Calculated properties

r2SCAN run on In2Na2KAs3 [P-4m2, #115] finished: unit cell volume (8 atoms) = 216.6 Å³
r²SCAN+U+rVV10 run on Mo2NiO7 [P-1, #2] finished: unit-cell volume (40 atoms) = 446.0 Å³
PET-OMAD-S (machine-learned potential) run on Sn2Zr [Fddd, #70] finished: cell volume (24 atoms) = 530.5 Å³
r²SCAN+rVV10 run on HgLiCsCl4 [P21/m, #11] finished: volume of the conventional unit cell = 396.5 Å³, number of atoms in the cell = 14
r2SCAN run on Zr2BN [Cmcm] finished: volume of the unit cell = 206.1 Å³, number of formula units Z = 4, volume per atom = 12.88 Å³
PBE run on rock-salt GeS [Fm-3m, #225] finished: cell volume V (Z = 4) = 160.8 Å³, volume per atom = 20.09 Å³
r2SCAN run on PtZn3Eu4Ba4O15 [P63mc, #186] finished: conventional cell volume = 791.6 Å³, number of atoms in the cell = 54
PBE run on GaAlHf4 [P4/mcc, #124] finished: unit cell volume (12 atoms) = 242.9 Å³